Simulation summary

According to DFT (r2SCAN), the Ca-Cu-Al compound Ca2Cu5Al12 (R-3m, no. 166) has an average net Bader charge per Ca atom of 1.32 e, an average net Bader charge per Cu atom of -1.16 e and an average net Bader charge per Al atom of 0.26 e.
According to r²SCAN+U, C-type chromium(III) metaphosphate has an average net Bader charge per Cr atom of 2.04 e, an average net Bader charge per P atom of 3.91 e and an average net Bader charge per O atom of -1.53 e.
At the DFT (r2SCAN) level, SrCa2Pd7Pt2 (R-3m) shows an average net Bader charge per Sr atom of 1.43 e, an average net Bader charge per Ca atom of 1.39 e, an average net Bader charge per Pd atom of -0.46 e and an average net Bader charge per Pt atom of -0.51 e.
At the r²SCAN+rVV10 level, silver neptunium iodide (AgNpI6) (C2/m, no. 12) shows an average net Bader charge per Ag atom of 0.44 e, an average net Bader charge per Np atom of 1.88 e and an average net Bader charge per I atom of -0.39 e.
At the DFT (r2SCAN) level, chromium nickel germanide (CrNi9Ge2) (P4/mmm, no. 123) shows an average net Bader charge per Cr atom of 0.87 e, an average net Bader charge per Ni atom of -0.14 e and an average net Bader charge per Ge atom of 0.20 e.
At the DFT (r2SCAN) level, Pd3GaO6 (Cmmm) shows an average net Bader charge per Pd atom of 1.24 e, an average net Bader charge per Ga atom of 1.92 e and an average net Bader charge per O atom of -0.94 e.
According to r²SCAN+rVV10, sodium magnesium indium bromide (NaMgInBr6) (P-31c, no. 163) has an average net Bader charge per Na atom of 0.88 e, an average net Bader charge per Mg atom of 1.71 e, an average net Bader charge per In atom of 1.55 e and an average net Bader charge per Br atom of -0.69 e.
At the DFT (r2SCAN) level, Cs8Ta6O19 (I4/m) shows an average net Bader charge per Cs atom of 0.87 e, an average net Bader charge per Ta atom of 2.92 e and an average net Bader charge per O atom of -1.29 e.
According to r²SCAN+rVV10, palladium tin sulfide (PdSnS4) (P2/m, no. 10) has an average net Bader charge per Pd atom of 0.60 e, an average net Bader charge per Sn atom of 1.67 e and an average net Bader charge per S atom of -0.57 e.
According to DFT (r2SCAN), Pb2Cd3(SeO3)4I2 (P2/c, no. 13) has an average net Bader charge per Pb atom of 1.37 e, an average net Bader charge per Cd atom of 1.43 e, an average net Bader charge per Se atom of 2.03 e, an average net Bader charge per I atom of -0.64 e and an average net Bader charge per O atom of -1.15 e.
At the DFT (r2SCAN) level, Sc6AuAs2Se3 (C2/m, no. 12) shows an average net Bader charge per Sc atom of 1.64 e, an average net Bader charge per Au atom of -1.88 e, an average net Bader charge per As atom of -1.81 e and an average net Bader charge per Se atom of -1.46 e.
At the DFT (r2SCAN) level, the Ca-Mg-Au compound Ca4MgAu (C2/c, no. 15) shows an average net Bader charge per Ca atom of 1.13 e, an average net Bader charge per Mg atom of -2.24 e and an average net Bader charge per Au atom of -2.27 e.